Calculated properties

Task: estimate the rev-vdW-DF2 result for calcium tin oxide in R3̄.
Answer: cell volume (hexagonal axes) 405.3 Å³, number of atoms in the cell 30 and volume per atom 13.51 Å³

Task: estimate the HSE06+D3 result for kesterite Cu₂ZnSiTe₄.
Answer: cell volume (Z = 2) 408.3 Å³

Q: What does MS0 give for BaAg₂Cl₈ (barium silver chloride) in I422?
A: The cell volume (Z = 2) is 656.6 Å³.

Q: What does r2SCAN give for NaCrSe2 in R3m?
A: The cell volume (hexagonal axes) is 251.8 Å³ and the number of atoms in the cell is 12.

Q: What does vdW-DF3-opt2 give for GeSbAsTe in R3m?
A: The cell volume (hexagonal axes, Z = 3) is 334.9 Å³.

Q: What does r2SCAN give for intermetallic Pd₄Zn₃Al₂ in C2/m?
A: The cell volume (18 atoms) is 253.8 Å³ and the volume per atom is 14.10 Å³.

Q: What does r2SCAN+rVV10 give for Cu₂InAlTe₄ (copper indium aluminum telluride) in I4̄?
A: The cell volume is 454.9 Å³ and the number of atoms in the cell is 16.

Q: What does r2SCAN give for Li₂InAlS₄ (lithium indium aluminum sulfide) in I4̄?
A: The cell volume is 340.3 Å³, the number of formula units Z is 2 and the volume per atom is 21.27 Å³.

Q: What does r2SCAN give for GeNbO in C2?
A: The cell volume (144 atoms) is 2022 Å³ and the volume per atom is 14.04 Å³.

Task: estimate the r2SCAN result for PbBiAsO₅ in P1̄.
Answer: cell volume (Z = 2) 258.4 Å³

Task: estimate the MACE-MPA-0 (machine-learned potential) result for La₆Bi₃PSe₂ in C2/m.
Answer: cell volume (Z = 2) 772.4 Å³ and volume per atom 32.18 Å³

Q: What does r2SCAN+rVV10 give for K₄Ge(P₂S₆)₂ in C2/c?
A: The cell volume is 2126 Å³, the number of formula units Z is 4 and the volume per atom is 25.31 Å³.